First-principles data

- InAuTe2 (space group I-42d, no. 122): LDA conventional cell volume 503.1 Å³, number of formula units Z 4
- La4AgAuGe4 (space group Cm): PBEsol volume of the unit cell (Z = 2) 483.5 Å³
- wurtzite ZnS (space group P63mc): PBE+D3 unit-cell volume (Z = 2) 77.76 Å³
- InBNP (space group Cm, no. 8): r2SCAN+D3(BJ) conventional cell volume 249.4 Å³, number of formula units Z 4
- Nb2Sc4BaTe4 (space group P4/mmm, no. 123): r2SCAN+rVV10 cell volume (11 atoms) 301.8 Å³
- SrMgZn2 (space group R-3m): LDA unit cell volume (hexagonal axes) 281.5 Å³, number of atoms in the cell 12
- CdCl2-type manganese(II) chloride: r2SCAN+D3 (remark: D3 may have made this false) conventional cell volume (hexagonal axes, Z = 3) 202.8 Å³
- SbSCl (space group Pnma): PET-MAD-S 1.6+D3(BJ) (machine-learned potential) cell volume V (12 atoms) 303.8 Å³
- Ba2ZnNAs (space group P21/m): MS-PBEl volume of the conventional unit cell (10 atoms) 265.8 Å³
- AlGaZn3O6 (space group R3m, no. 160): r2SCAN+D4 conventional cell volume (hexagonal axes, 33 atoms) 353.6 Å³
- MoRu3 (space group P63/mmc): r2SCAN cell volume V 111.8 Å³, number of atoms in the cell 8
- RuSc2Si2 (space group P4/mbm, no. 127): PBEsol unit cell volume (Z = 2) 161.3 Å³
- Cu2ZnO4 (space group I41/amd): r2SCAN unit-cell volume (Z = 4) 305.8 Å³
- Fe16Hf6Si7 (space group Fm-3m, no. 225): PBE unit-cell volume 1474 Å³, number of formula units Z 4
- SnHfO4 (space group P-4m2, no. 115): SCAN cell volume (6 atoms) 66.69 Å³
- PdGeSb2S6 (space group C2/m, no. 12): r2SCAN+rVV10 cell volume 950.4 Å³, number of formula units Z 4
- SnTi2 (space group I4/mmm, no. 139): BEEF-vdW cell volume V 110.9 Å³, number of atoms in the cell 6, volume per atom 18.49 Å³
- SnZrPb2O6 (space group Fm-3m, no. 225): PBEsol unit-cell volume (40 atoms) 554.2 Å³
- BaAgSn (space group P-6m2): r2SCAN volume of the conventional unit cell (3 atoms) 94.71 Å³, volume per atom 31.57 Å³
- AuAsTe (space group C2/c): r2SCAN+rVV10 unit-cell volume (24 atoms) 598.8 Å³, volume per atom 24.95 Å³
- copper pyroarsenate (space group C2/c, no. 15): r2SCAN+U volume of the unit cell 551.3 Å³, number of formula units Z 4
- Ca2SrO3 (space group P-3m1, no. 164): r2SCAN+rVV10 unit-cell volume (Z = 1) 88.20 Å³, volume per atom 14.70 Å³
- CaP2 (space group P2_1/m, no. 11): PBEsol cell volume (6 atoms) 116.3 Å³
- BiPt8 (space group C2/m, no. 12): r2SCAN unit-cell volume (18 atoms) 293.8 Å³, volume per atom 16.32 Å³